ordered Ga₁.₅Al₀.₅O₃ in P-1, triclinic, N_O defect, site 2i at 0.45 0.35 0.94, in the growth that favours it most | r²SCAN with HSE06 band edges (remark: further charges may be stable) | formation energy (EF = Eg/2) 2.67 eV
CaCu₃Se₃ in R-3, rhombohedral | r²SCAN | ε″ (interband, 3 eV) 1.0 | ε″ (interband, 5 eV) 5.8
SrLa₂Se₄ in I-42d, tetragonal | r²SCAN | powder SHG coefficient 6.37 pm/V | maximum SHG coefficient d for parallel pump and harmonic polarizations 8.71 pm/V | Miller's ratio 0.024 pm/V
Fe₄Rh₄Pd₅ in I4/m, tetragonal | r²SCAN | occupation n_3d per Fe atom 6.4 | normalized first moment of the occupied Fe 3d projected density of states about EF -3.64 eV | occupation n_4d per Rh atom 8.3 | normalized first moment of the occupied Rh 4d projected density of states about EF -2.48 eV | occupation n_4d per Pd atom 9.3 | normalized first moment of the occupied Pd 4d projected density of states about EF -3.28 eV